Simulation summary

formula & space group & case & theory & result \\
\hline
Ca2NF & P-3m1 & - & SevenNet-0 (machine-learned potential) & lowest zone-centre optic mode frequency (negative when imaginary) -41.70 cm-1 \\
fluorite-type CoSi2 & Fm-3m & +0.8% biaxial strain in the (110) plane & PET-MAD-S 1.6 (machine-learned potential) & lowest zone-centre optic mode frequency (negative when imaginary) 292.9 cm-1 \\
Mg$_{2}$SrAs$_{2}$ & P-3m1 & - & PBEsol & lowest zone-centre optic mode frequency (negative when imaginary) 106.5 cm-1; average electronic part of the relative permittivity 8.928; orientation-averaged phonon thermal conductivity at 300 K 7.235 W/m·K; lattice contribution to the thermal conductivity normal to the c axis at 300 K 7.376 W/m·K; c-axis lattice thermal conductivity at 300 K 6.953 W/m·K; average lattice thermal conductivity of the isotopically pure crystal at 300 K 7.317 W/m·K \\
CuCdSi & P6$_{3}$/mmc & - & PBEsol & lowest zone-centre optic mode frequency (negative when imaginary) -38.61 cm-1 \\